At the r2SCAN+rVV10 level, triclinic CuNiFeKrS₄ in P1̄, #2 shows a cell volume (Z = 10) of 1611 Å³.
At the LAK level, B20 RuGe in P2₁3, #198 shows a volume of the conventional unit cell (8 atoms) of 118.4 Å³.
According to PBE, rutile titania has a volume of the conventional unit cell of 64.00 Å³ and a number of formula units Z of 2.
At the r²SCAN level, InRe3N6 in P6322 shows a conventional cell volume of 236.0 Å³, a number of atoms in the cell of 20 and a volume per atom of 11.80 Å³.
At the r²SCAN level, hexagonal CaNi₂ in P6₃/mmc, #194 shows a cell volume V of 181.2 Å³ and a number of formula units Z of 4.
According to r2SCAN+rVV10, monoclinic HgZn₂Se₃ in Cc, #9 has a cell volume V (24 atoms) of 585.8 Å³ and a volume per atom of 24.41 Å³.
At the SevenNet-0 (machine-learned potential) level, tetragonal TaNbZn₆ in P4/mmm, #123 shows a unit cell volume of 122.4 Å³ and a number of formula units Z of 1.
At the r²SCAN level, orthorhombic NbCuAl in Amm2, #38 shows a unit cell volume (24 atoms) of 349.0 Å³.
According to PBEsol, Cs2KRbMg2Cd2Sb4 in Fmm2 has a unit cell volume of 1623 Å³ and a number of formula units Z of 4.
At the r²SCAN level, tetragonal VAu in P4/mmm, #123 shows a unit cell volume (Z = 1) of 30.43 Å³.
According to PBEsol, ZnTiO3 in Pnma has a unit cell volume (20 atoms) of 197.6 Å³ and a volume per atom of 9.879 Å³.
According to r2SCAN0+SOC, B3Al5As3Sb5 in R3m has a unit cell volume (hexagonal axes) of 1082 Å³, a number of formula units Z of 3 and a volume per atom of 22.53 Å³.
At the r²SCAN level, cubic Rb₃Hg₄F₁₂ in Im3̄m, #229 shows a unit cell volume of 715.2 Å³ and a number of formula units Z of 2.
At the r2SCAN+D3(BJ) level, monoclinic Hf₂Sn₂Se₅S₃ in Cm, #8 shows a unit-cell volume of 597.8 Å³ and a number of formula units Z of 2.
According to rVV10, orthorhombic Nb₂WReSe₈ in Pmm2, #25 has a volume of the unit cell (12 atoms) of 262.4 Å³.
According to PET-OMat-S (machine-learned potential), monoclinic ordered Hg₀.₂₅Zn₀.₅Cd₀.₂₅S₀.₂₅Se₀.₇₅ in Cm, #8 has a volume of the conventional unit cell of 413.3 Å³ and a number of atoms in the cell of 16.
According to r²SCAN, hexagonal CoPt in P6₃/mmc, #194 has a cell volume V of 53.64 Å³ and a number of atoms in the cell of 4.
According to HSE06, tetragonal SiS₂ (silicon disulfide) in I4̄2d, #122 has a unit-cell volume of 5044 Å³ and a number of formula units Z of 24.
At the r²SCAN level, orthorhombic Sc₃CrC₄ in Immm, #71 shows a volume of the conventional unit cell (16 atoms) of 184.6 Å³.
At the PBEsol level, AlGaS2Te in Cm shows a unit-cell volume (Z = 2) of 242.7 Å³.
At the PBEsol level, trigonal TiTa₂NbCo₈ in P3m1, #156 shows a unit cell volume of 145.4 Å³ and a number of formula units Z of 1.
At the r2SCAN+U level, trigonal Al₂V₃Mo₇O₁₈ in P3, #143 shows a volume of the conventional unit cell of 327.6 Å³, a number of atoms in the cell of 30 and a volume per atom of 10.92 Å³.
According to mBEEF, trigonal CdHg₂Te₃ in P3̄m1, #164 has a unit cell volume of 165.7 Å³ and a number of atoms in the cell of 6.
At the vdW-DF2 level, orthorhombic BaNiGe in Pnma, #62 shows a volume of the unit cell (Z = 4) of 330.5 Å³.